Q: What does GGA-PBEsol give for Sc3Hf2B4N3 (P63mc)?
A: The unit cell volume is 251.0 Å³ and the number of atoms in the cell is 24.

Task: estimate the HISS result for Co4Cr3Ge2 (P-3m1) (remark: doubtful: the cell isn't fully relaxed).
Answer: unit cell volume 119.4 Å³ and number of formula units Z 1

Q: What does r²SCAN give for SrPbO3 (I4/mcm)?
A: The unit cell volume is 295.4 Å³ and the number of formula units Z is 4.

Task: estimate the r²SCAN result for Ag2P (Fm-3m).
Answer: unit cell volume (Z = 4) 222.1 Å³

Q: What does r²SCAN give for Be3Ni (Immm)?
A: The unit cell volume (Z = 2) is 66.56 Å³.

Task: estimate the PBE0 result for cementite-type Pd3Si.
Answer: unit cell volume (Z = 4) 231.4 Å³

Task: estimate the GGA-PBEsol result for BNi4Y (P6/mmm).
Answer: unit cell volume (Z = 2) 143.8 Å³

Task: estimate the r2SCAN+rVV10 result for Lu4MgN2Ti2Zn (I4/mmm).
Answer: unit cell volume 358.2 Å³ and number of formula units Z 2

Task: estimate the vdW-DF result for C2SeSnZr4 (P-6m2).
Answer: unit cell volume (Z = 1) 144.9 Å³

Task: estimate the TM result for C2N5Nb6Ti (Imm2).
Answer: unit cell volume (Z = 2) 298.5 Å³ and volume per atom 10.66 Å³

Q: What does PET-OMat-S (machine-learned potential) give for Al8BaSr3 (P3m1)?
A: The unit cell volume is 293.7 Å³ and the number of formula units Z is 1.

Task: estimate the GGA-PBEsol result for Pd3Sn4 (R-3m).
Answer: unit cell volume (hexagonal axes, 21 atoms) 436.2 Å³